Formula & Space group & Functional & Result \\
\hline
AsIn$_{6}$NP$_{4}$ & P3m1, trigonal & BEEF-vdW & unit-cell volume 306.3 Å³; number of atoms in the cell 12; volume per atom 25.53 Å³ \\
intermetallic Ti$_{2}$PtLiIn$_{2}$ & P$\bar{6}$m2, hexagonal & r²SCAN & unit-cell volume 104.4 Å³; number of formula units Z 1 \\
tantalum palladium ruthenium silicide Ta$_{2}$Pd$_{3}$Ru$_{3}$Si$_{4}$ & I4/mmm, tetragonal & r²SCAN & unit-cell volume 334.5 Å³; number of atoms in the cell 24 \\
ordered Rb$_{0.75}$Li$_{0.25}$I$_{2}$ & Cm, monoclinic & vdW-DF3-opt2 & unit-cell volume 1085 Å³; number of atoms in the cell 24 \\
D019 AlZr$_{3}$ & - & r²SCAN & unit-cell volume (8 atoms) 168.6 Å³ \\
RbO & Immm & r²SCAN & unit-cell volume (8 atoms) 176.9 Å³ \\
Cr3Mg4Al4 & Cm & PBEsol & unit-cell volume (22 atoms) 366.8 Å³ \\
intermetallic Pr$_{6}$Y$_{17}$Mg$_{4}$Pt$_{7}$ & P6$_{3}$mc, hexagonal & PBEsol & unit-cell volume 1829 Å³; number of atoms in the cell 68 \\
intermetallic Pd$_{2}$AuAgSn & P3m1, trigonal & PBEsol & unit-cell volume (Z = 1) 91.97 Å³ \\
D022 Al$_{3}$Ti & - & HSE06 & unit-cell volume (Z = 2) 125.3 Å³ \\
calcium vanadium boride CaV$_{2}$B$_{6}$ & Immm, orthorhombic & OFR2 & unit-cell volume (Z = 2) 173.6 Å³; volume per atom 9.645 Å³ \\
Rb4Ce3CrS8 & R-3m & r2SCAN+rVV10 & unit-cell volume (hexagonal axes, 48 atoms) 1324 Å³ \\